[r²SCAN, with independent particles] Mg3 O6 Ru1 (#148): film's extinction coefficient k at 248 nm = 0.32, film's refractive index n at 248 nm = 1.93